MACE-MPA-0 (machine-learned potential) predicts that AuCu (P6$_3$/mmc) has a cell volume V (Z = 2) of 71.57 Å³.